With r2SCAN with HSE06 band edges, we obtain for a VNi3/InGaAs2 (001) Schottky junction (remark: this method failed its lab check) a Schottky barrier height for electrons of -0.02 eV and a Schottky barrier height for holes of 0.54 eV.

Calculations on Mg substituting for Ga or In at the TiN(001)/In0.5Ga0.5As(001) interface (impurity sheet density 1.44×10¹⁴ cm⁻²) with DFT (r2SCAN) (remark: the Fermi level reaches a band edge; an idealized interface; this method failed its lab check on Si and Ge) yield an electron injection barrier at the contact of 0.37 eV and a hole Schottky barrier height of -0.08 eV.

Calculations on a VSn2/InGaP2 (110) Schottky junction with r2SCAN with HSE06 band edges (remark: this method failed its lab check) yield a Schottky barrier height for electrons of 0.94 eV and a Schottky barrier height for holes of 0.80 eV.

Calculations on a NiSi/InGaP2 (001) Schottky junction with r2SCAN with HSE06 band edges (remark: this method failed a lab check: a barrier's change between two contacts on one III–V crystal; this method failed a lab check: a barrier's change between two nitrides or other such compounds on Si or Ge) yield a Schottky barrier height for electrons of 0.73 eV and a Schottky barrier height for holes of 1.00 eV.

With r2SCAN+rVV10 with HSE06 band edges, we obtain for LaOBr (001) with a Na (110) overlayer a Schottky barrier height for electrons of 0.39 eV.

Calculations on LaPO4 (010) with a Cr (110) overlayer with r2SCAN+rVV10 with HSE06 band edges yield a Schottky barrier height for electrons of 2.93 eV.

Calculations on P4/nmm CuMnAs(001) on R-3m BaTiF6(10-10) with r2SCAN+rVV10 with HSE06 band edges (remark: this method failed a lab check: a barrier's change between two metals on one substrate) yield a Schottky barrier height for electrons of 0.62 eV and a Schottky barrier height for holes of 6.02 eV.

Calculations on orthorhombic ScSi (010) deposited on tetragonal BaTiO3 (110) with r2SCAN+rVV10 with HSE06 band edges (remark: this method failed a lab check: a barrier's change between two metals on one substrate) yield a Schottky barrier height for electrons of 0.03 eV and a Schottky barrier height for holes of 3.26 eV.

With r2SCAN+rVV10 with HSE06 band edges, we obtain for hexagonal Ti2GaC (0001) deposited on tetragonal MgAs4 (100) (remark: this method failed a lab check: a barrier's change between two metals on one substrate) a Schottky barrier height for electrons of 0.807 eV and a Schottky barrier height for holes of 0.596 eV.

Calculations on P42/mnm TaO2(100) on I-42d AgAlTe2(101) with r2SCAN+rVV10 with HSE06 band edges (remark: this method failed a lab check: a barrier's change between two metals on one substrate) yield a Schottky barrier height for electrons of 1.07 eV and a Schottky barrier height for holes of 0.89 eV.

With r2SCAN+rVV10 with HSE06 band edges, we obtain for rhombohedral Bi3Se4 (0001) deposited on PbFCl-type BaHBr (001) (remark: this method failed a lab check: a barrier's change between two metals on one substrate) a Schottky barrier height for electrons of 2.91 eV and a Schottky barrier height for holes of 1.16 eV.

With r2SCAN+rVV10 with HSE06 band edges, we obtain for tetragonal MnGa (001) deposited on tetragonal Si3Ge (110) [diamond structure (100)] (remark: this method failed a lab check: a barrier's change between two metals on one substrate) a Schottky barrier height for electrons of 0.36 eV and a Schottky barrier height for holes of 0.47 eV.